First-principles data

Within r²SCAN+rVV10, Ra2LaOsO6 in Fm-3m, cubic (remark: not the ground state) is found to have a conventional cell volume of 645.9 Å³ and a number of atoms in the cell of 40.
CrNbS2Se2 in P3m1, trigonal was studied in rev-vdW-DF2, where its conventional cell volume (Z = 1) equals 113.3 Å³.